Calculated properties

Task: estimate the r2SCAN+rVV10 result for the (010) surface plane of triclinic C<sub>14</sub>H<sub>16</sub>N<sub>2</sub>O<sub>8</sub>Zn (space group P-1, #2) (outermost layer half a layer of H, subsurface O and CH, from the bulk band edges).
Answer: surface electron affinity χ 4.92 eV

Q: What does DFT (PBEsol) give for monoclinic Ni<sub>5</sub>Pd<sub>3</sub>Ag<sub>2</sub> (space group C2, #5) (remark: doubtful: it relaxed to a cell whose proportions differ from the given one's by over 8%)?
A: The atomic volume is 13.0 Å^3/atom.

Q: What does PBE0 give for rhombohedral Li<sub>7</sub>VO<sub>6</sub> (space group R3, #146)?
A: The theoretical direct gap E<sub>g</sub>,dir is 3.970 eV.

Q: What does r2SCAN+U give for monoclinic Ca<sub>5</sub>Mn<sub>4</sub>O<sub>9</sub> (space group Cm, #8)?
A: The root-mean-square displacement of Ca along one axis at 298 K is 0.070 Å, the root-mean-square displacement of Mn along one axis at 298 K is 0.085 Å and the root-mean-square displacement of O along one axis at 298 K is 0.080 Å.

Task: estimate the DFT (r2SCAN) result for cubic TiCoRuAl (space group F-43m, #216).
Answer: lattice vibrational free energy at 50 K 47 meV per atom, lattice vibrational free energy at 100 K 46 meV per atom, lattice vibrational free energy at 200 K 36 meV per atom, lattice vibrational free energy at 298 K 17 meV per atom, lattice vibrational free energy at 600 K -82 meV per atom and lattice vibrational free energy at 1000 K -271 meV per atom

Task: estimate the hybrid DFT (HSE06) result for monoclinic MgZn<sub>2</sub>Ti<sub>3</sub>O<sub>8</sub> (space group C2/m, #12).
Answer: largest unsigned sphere-projected magnetic moment among titanium sites 0.62 μ_B

Q: What does r2SCAN+rVV10 give for monoclinic Na<sub>3</sub>LaPu<sub>2</sub>Se<sub>6</sub> (space group C2/m, #12)?
A: The ΔH<sub>f</sub> is -1.85 eV per atom.

Q: What does r2SCAN+rVV10 with HSE06 band edges give for BeO(11-20) covered by YPt<sub>3</sub>(100) (remark: this method failed a lab check: a barrier's change between two metals on one substrate)?
A: The electron barrier height is 4.84 eV and the hole barrier height is 4.76 eV.

Q: What does DFT (r2SCAN) give for tetragonal Na<sub>2</sub>CdSnS<sub>4</sub> (space group I-4, #82)?
A: The NLO coefficient d<sub>powder</sub> is 7.80 pm/V, the maximum second-order NLO coefficient d for co-polarized fundamental and SH waves is 10.7 pm/V and the Miller's delta is 0.230 pm/V.

Q: What does DFT (r2SCAN) give for orthorhombic Sc<sub>2</sub>Ga<sub>2</sub>Al (space group Fdd2, #43)?
A: The color coordinate L* is 76, the CIELAB red-green coordinate a* is 4, the CIELAB b* is 7 and the CIELAB chroma C* is 8.

Task: estimate the r2SCAN+rVV10 result for amorphous Ga8Se62S30 (remark: a learned potential made the glass).
Answer: volumetric mass density 3.69 g cm⁻³

Q: What does r2SCAN+rVV10 give for the interface between Ni(111) and SnO2-terminated cubic perovskite-structured BaSnO<sub>3</sub>(001)?
A: The equilibrium interface separation d<sub>eq</sub> is 2.04 Å.

Task: estimate the DFT (r2SCAN) result for AlF3 (space group P4/nmm) (at 600 K).
Answer: phonon frequency below which 50% of the heat is carried 103 cm⁻¹ and phonon frequency below which 90% of the heat is carried 442 cm⁻¹

Q: What does DFT (r2SCAN) give for cubic V<sub>3</sub>W<sub>5</sub> (space group Im-3m, #229)?
A: The theoretical fundamental gap including spin–orbit effects is 0.00 eV.

Q: What does HSE06+D3(BJ) give for ReMo3S7Se (space group P3m1)?
A: The atomic volume is 16.9 Å^3/atom.

Task: estimate the hybrid DFT (HSE06) result for monoclinic Rb<sub>2</sub>AcScS<sub>4</sub> (space group P2/m, #10).
Answer: theoretical VBM–CBM gap 3.02 eV